{"compound": "okayamalite (Ca2SiB2O7)", "system": "Ho_Ca, under the most favorable growth conditions for the defect", "method": "r2SCAN with HSE06 band edges", "remark": "further charges may be stable", "E_f(q = +1, E_F = E_VBM) [eV]": -3.84, "E_f(q = -1, E_F = E_VBM) [eV]": 8.69}
{"compound": "B1 SrTe", "system": "Na_Sr, under the most favorable growth conditions for the defect", "method": "r2SCAN+rVV10 with HSE06 band edges", "remark": "further charges may be stable", "E_f(q = +1, E_F = E_VBM) [eV]": 1.59, "E_f(q = 0, E_F = E_VBM) [eV]": 0.94, "E_f(q = -1, E_F = E_VBM) [eV]": 1.16}
{"compound": "gamma-B", "system": "Si_B, 4g position, fractional coordinates 0.33, 0.98, 0, growth environment where the defect forms most readily", "method": "r2SCAN with HSE06 band edges", "remark": "further charges may be stable", "E_f(q = +1, E_F = E_VBM) [eV]": 0.16, "E_f(q = 0, E_F = E_VBM) [eV]": 2.33}
{"compound": "Na2RbBO3", "space_group": "No. 59", "system": "Pr_Na, under the most favorable growth conditions for the defect", "method": "r2SCAN with HSE06 band edges", "remark": "further charges may be stable", "E_f(q = +2, E_F = E_VBM) [eV]": -3.61, "E_f(q = +1, E_F = E_VBM) [eV]": -0.05, "E_f(q = 0, E_F = E_VBM) [eV]": 4.60}
{"compound": "Ca5P8", "space_group": "No. 12", "system": "Se_P, most favourable growth environment for this defect, position 4i, (x, y, z) = (0.28, 0, 0.74)", "method": "r2SCAN with HSE06 band edges", "E_f(q = +1, E_F = E_VBM) [eV]": 0.06, "E_f(q = -1, E_F = E_VBM) [eV]": 2.84}
{"compound": "CdSiAsP", "space_group": "No. 24", "system": "V_Si, under the most favorable growth conditions for the defect", "method": "r2SCAN with HSE06 band edges", "remark": "further charges may be stable", "E_f(q = -4, E_F = E_VBM) [eV]": 7.88}
{"compound": "o'-P2O5", "space_group": "No. 62", "system": "V_O, 8d site (0.13, 0.0, 0.29), growth conditions most favorable to the defect", "method": "r2SCAN+rVV10 with HSE06 band edges", "E_f(q = +2, E_F = E_VBM) [eV]": -3.87, "E_f(q = 0, E_F = E_VBM) [eV]": 1.67, "E_f(q = -1, E_F = E_VBM) [eV]": 6.78, "E_f(q = -2, E_F = E_VBM) [eV]": 11.92}
{"compound": "Li4CaB10O16(OH)4", "space_group": "Pnc2", "system": "Li on Ca's site, in the growth that favours it most", "method": "r2SCAN with HSE06 band edges", "remark": "further charges may be stable", "E_f(q = 0, E_F = E_VBM) [eV]": 1.33, "E_f(q = -1, E_F = E_VBM) [eV]": 3.30}
{"compound": "KCuZrS3", "space_group": "Cmcm", "system": "Mg on Cu's site, in the growth that favours it most", "method": "r2SCAN with HSE06 band edges", "E_f(q = +1, E_F = E_VBM) [eV]": -0.51, "E_f(q = 0, E_F = E_VBM) [eV]": 0.96}
{"compound": "GaAlP2", "space_group": "R3m", "system": "C on P's site, site 3a at 0 0 0.12, in the growth that favours it most", "method": "r2SCAN with HSE06 band edges", "E_f(q = -1, E_F = E_VBM) [eV]": 2.16}
{"compound": "Bi12SiO20", "space_group": "No. 197", "system": "V_Bi, under the most favorable growth conditions for the defect", "method": "r2SCAN with HSE06 band edges", "E_f(q = +3, E_F = E_VBM) [eV]": 2.36, "E_f(q = +2, E_F = E_VBM) [eV]": 2.17, "E_f(q = +1, E_F = E_VBM) [eV]": 2.74, "E_f(q = 0, E_F = E_VBM) [eV]": 4.08, "E_f(q = -1, E_F = E_VBM) [eV]": 5.41, "E_f(q = -3, E_F = E_VBM) [eV]": 7.28}
{"compound": "ordered Hg0.2Cd0.8Se", "space_group": "No. 156", "system": "V_Se, 1b site (1/3, 2/3, 0.17), under the growth conditions most favorable for the defect", "method": "r2SCAN+rVV10 with HSE06 band edges", "remark": "further charges may be stable", "E_f(q = +2, E_F = E_VBM) [eV]": 0.25, "E_f(q = +1, E_F = E_VBM) [eV]": 1.16, "E_f(q = 0, E_F = E_VBM) [eV]": 0.99}
{"compound": "high-temperature clinoenstatite (MgSiO3)", "system": "Mg_Si, under the most favorable growth conditions for the defect", "method": "r2SCAN with HSE06 band edges", "E_f(q = +2, E_F = E_VBM) [eV]": 3.53, "E_f(q = +1, E_F = E_VBM) [eV]": 3.24, "E_f(q = -1, E_F = E_VBM) [eV]": 6.39, "E_f(q = -2, E_F = E_VBM) [eV]": 9.60}
{"compound": "BaB2Se4", "space_group": "Cc", "system": "B vacancy, site 4a at 0.31 0.14 0.59, in the growth that favours it most", "method": "r2SCAN+rVV10 with HSE06 band edges", "E_f(q = +1, E_F = E_VBM) [eV]": 0.25, "E_f(q = -1, E_F = E_VBM) [eV]": 2.19, "E_f(q = -2, E_F = E_VBM) [eV]": 4.08, "E_f(q = -3, E_F = E_VBM) [eV]": 6.51}
{"compound": "ZnGa3ON3", "space_group": "P1", "system": "Al on Zn's site, site 1a at 0.49 0.5 0.5, in equilibrium with the phases into which the crystal would decompose", "method": "r2SCAN with HSE06 band edges", "remark": "further charges may be stable", "E_f(q = +1, E_F = E_VBM) [eV]": -1.21, "E_f(q = 0, E_F = E_VBM) [eV]": 1.37}
{"compound": "Be5Te3Se2", "space_group": "I-4m2", "system": "interstitial Se, in the growth that favours it most", "method": "r2SCAN with HSE06 band edges", "E_f(q = +2, E_F = E_VBM) [eV]": 3.69, "E_f(q = +1, E_F = E_VBM) [eV]": 3.76, "E_f(q = 0, E_F = E_VBM) [eV]": 3.52, "E_f(q = -1, E_F = E_VBM) [eV]": 6.18, "E_f(q = -2, E_F = E_VBM) [eV]": 8.56}